Crystal	Space group	Functional	Result
Ba2CuO2Se	P4/mmm	DFT-r2SCAN	volume of the conventional unit cell 120.8 Å³; number of formula units Z 1
AgGdOSe	P4/nmm	mBEEF	cell volume 149.8 Å³; number of formula units Z 2
B3VW4	I4/mcm	DFT-r2SCAN	unit cell volume 364.5 Å³; number of atoms in the cell 32; volume per atom 11.39 Å³
CdN2Si	Pna21	r²SCAN+rVV10	conventional cell volume 188.3 Å³; number of atoms in the cell 16